Calculated properties

r2SCAN+D4 run on LiTe4YZr in P3m1 finished: exfoliation energy = 20.5 meV/Å², exfoliation energy without the dispersion term = 10.7 meV/Å²
PBE run on Br2Lu2O5Sr3 in I4/mmm finished: density = 5.98 g/cm³, energy above competing phases = 54 meV/atom, cohesive energy = 5.51 eV/atom
PBE run on TcSn2 in I4/mcm finished: volume = 20.4 Å³/atom
r2SCAN+rVV10 run on Cr2H9N3 in Cmm2 finished: largest atomic moment = 2.11 μB, magnetisation = 0.00 T, lead of parallel spins over the best other order = -228.4 meV per magnetic atom
HSE (33% exact exchange) defect energies in mass action run on GaP with dopant densities of 10^19.8 cm⁻³ for Be and 10^19.7 cm⁻³ for Te after growth at 1000 °C with anion share 0.35 finished: log10 of the holes per cm³ = 18.99
PBEsol+DMFT at 600 K run on Cs2Co2Se2Cl in I4/mmm, double counting: following, kelvin: 600 finished: magnetic ions' share of the states at the poorer edge of the gap by DMFT, taken as 0 if there is no gap or a wide band sets it = 0.0 %
PET-MAD-S 1.6 (machine-learned potential) run on N2OSi2 in Cmc21, ε_[100] = +1%, uniaxial finished: energy relative to the unstrained cell = 1.039 meV/atom, uniaxial stress, positive in tension = 2.817 GPa
HSE06 run on CsTlCl4 in I41/a finished: calculated band gap = 3.94 eV
r2SCAN+U run on Li5Cr3O8 in P43212 finished: density = 3.91 g/cm³, energy above competing phases = 21 meV/atom
r²SCAN run on Cl6IrTl in F-43m finished: calculated band gap = 0.00 eV
PET-OMAD-S (machine-learned potential) run on Si2Sn2Sr in P-3m1 finished: formation energy = -0.16 eV/atom
PBEsol run on CGe in R-3m, biaxial ε∥ = +2.4%, (0001) plane finished: transverse speed of sound in a polycrystal = 4.767 km/s, elastic Debye temperature = 666.0 K
HSE06 run on Cs4O6Rb2 in Immm finished: calculated band gap = 3.16 eV
r2SCAN+rVV10 run on Na5TaO5 in C2/c finished: volume = 13.7 Å³/atom
r²SCAN run on LiPdS in P4/nmm finished: density = 5.10 g/cm³, cohesive energy = 3.48 eV/atom, states at Fermi level = 0.555 per eV per atom
r²SCAN run on Al7Ga2V3 in Fmmm finished: density = 4.64 g/cm³, cohesive energy = 4.04 eV/atom, states at Fermi level = 0.181 per eV per atom